Computed values

Y2MgCBi (P4/mmm) was studied in DFT-r2SCAN, where its shear modulus equals 57.4 GPa, its Young's modulus equals 139 GPa, its Poisson ratio equals 0.21, its density equals 6.42 g/cm³, its hydrostatic bulk modulus equals 81.4 GPa and its universal anisotropy index equals 0.05.
Within r2SCAN+rVV10 with HSE06 band edges, I4/mmm Rb2HgO2(001) deposited on P63mc CdS(10-10) is found to have a valence offset (film less substrate) of 0.08 eV and a conduction offset (film less substrate) of 1.28 eV.
Cd vacancy in MgCd3O4 (Pmmm) (site 1c at 0 0 0.5) was studied in r2SCAN with HSE06 band edges (remark: further charges may be stable), where its transition level above valence band (+2/-1) equals 0.04 eV, its transition level below conduction band (+2/-1) equals 1.25 eV, its transition level above valence band (-1/-2) equals 0.05 eV and its transition level below conduction band (-1/-2) equals 1.24 eV.
Within DFT-HSE06, NiSn3(PO4)4 (Pm) is found to have a calculated band gap of 2.0 eV.
Within DFT-r2SCAN, La2TaIr4Si3 (P-4m2) is found to have an electrons per atom (filled shells, La 5d) of 2.2, a band centre from the Fermi level (filled shells, La 5d) of -2.88 eV, an electrons per atom (filled shells, La 4f) of 0.2, a band centre from the Fermi level (filled shells, La 4f) of -2.23 eV, an electrons per atom (filled shells, Ta 5d) of 3.9 and a band centre from the Fermi level (filled shells, Ta 5d) of -3.09 eV.
Within DFT-HSE06, W (P6/mmm) is found to have a lowest optical phonon at the zone centre (negative if imaginary) of -279.0 cm⁻¹.
Tl3PbMn2Cl9 (P-3m1) was studied in r2SCAN+U+rVV10, where its mean electron mass equals 0.87 m_e.
Within r2SCAN shifted to the HSE06 gap, CaZnSbF (P4/nmm) is found to have a refractive index at long wavelengths of 3.01, an electronic permittivity of 9.04, a refractive index at 589 nm of 3.46, a birefringence at long wavelengths of 0.221, a birefringence at 589 nm of 0.423 and an onset of direct absorption at 1 per μm of 2.69 eV.
Within r2SCAN+rVV10, a-Se-As-Ge (38 at.% As and 13 at.% Ge, balance Se) (remark: a learned potential made the glass; this method failed its lab check; its conductivities tend to be low) is found to have a Allen-Feldman thermal conductivity at 300 K of 0.154 W/(m K) and a thermal diffusivity at 300 K of 0.113 mm²/s.
PbRuCl6 (C2/m) was studied in r2SCAN+rVV10, where its energy above hull equals 71 meV/atom, its cohesive energy equals 3.18 eV/atom, its density equals 3.99 g/cm³ and its formation energy with spin-orbit coupling equals -0.934 eV/atom.
Ba3Sn2MoO9 (C2/m) was studied in r2SCAN+U, where its electrons per atom (filled shells, Mo 4d) equals 3.8, its band centre from the valence band top (filled shells, Mo 4d) equals -3.79 eV, its electrons per atom (filled shells, O 2p) equals 5.2 and its band centre from the valence band top (filled shells, O 2p) equals -3.26 eV.
CrMn2Ni (P4/mmm) was studied in DFT-r2SCAN, where its interband ε2 (0.5 eV) equals 35, its interband ε2 (0.75 eV) equals 23, its interband ε2 (1 eV) equals 17, its interband ε2 (1.25 eV) equals 18, its interband ε2 (1.5 eV) equals 20 and its interband ε2 (2 eV) equals 15.
Ca6Sb3O2 (I4/mmm) was studied in r2SCAN+rVV10, where its interband ε2 (0.5 eV) equals 14, its interband ε2 (0.75 eV) equals 5.0, its interband ε2 (1 eV) equals 2.2, its interband ε2 (1.25 eV) equals 0.95, its interband ε2 (1.5 eV) equals 0.32 and its interband ε2 (2 eV) equals 0.15.
Within r2SCAN+U, Sr3LaMn2W2O12 (P1) (at 600 K) is found to have a frequency below which heat is carried (50%) of 50 cm-1 and a frequency below which heat is carried (90%) of 147 cm-1.
Ag3Ga2AlSe6 (I-4) was studied in DFT-r2SCAN, where its mean linear thermal expansion at 300 K equals 6.2 ppm/K, its mean linear thermal expansion from 300 to 1000 K equals 6.7 ppm/K, its fully quasi harmonic thermal expansion at 300 K equals 6.5 ppm/K, its mean Gruneisen parameter at 300 K equals 0.67, its thermal pressure at 300 K equals 1.1 MPa/K and its zero point swelling equals 0.39 % of volume.
Lu2Co3NiSi4 (C222) was studied in r2SCAN+rVV10, where its density of states within about 0.4 eV of the Fermi level equals 0.565 states/eV per atom.